Simulation summary

| Formula | Method | Density [g cm⁻³] | Signed distance to the hull of all other phases (positive above) [meV/atom] | Crystal binding energy relative to isolated atoms [eV/atom] | experiment |
|---|---|---|---|---|---|
| 3R-copper gallium oxide | r2SCAN | 6.30 | -12 | 4.61 | density 6.034 g/cm³ (X-ray) |